According to LDA, the (101) surface of RhGa4 (P-421c) (7.9 Å film) has an electron work function of 4.12 eV.
According to r²SCAN+rVV10, CeAl2Ge2 (20-21) (P-3m1) has an electron work function of 4.12 eV.
According to r²SCAN, AlCr4Se8 (111) (F-43m) (outermost layer Cr, subsurface 3 Se) has an electron work function of 4.64 eV.
According to r²SCAN, HfTiN (100) (Cmmm) (outermost layer Ti, subsurface Hf2N2) has an electron work function of 3.62 eV.
According to r²SCAN, ErNiSn (210) (Pnma) (spin-paired calculation) has an electron work function of 3.73 eV.
According to r²SCAN, the (111) surface of LiAuSb (F-43m) (ending in Li over Sb) has an electron work function of 3.78 eV.
At the PBEsol level, La3Pd4Zn4 (011) (Immm) shows an electron work function of 3.09 eV.
According to r²SCAN, Ba2Mg3Si4 (20-1) (C2/m) (outermost layer Mg, subsurface Si and 2 Si) has an electron work function of 3.22 eV.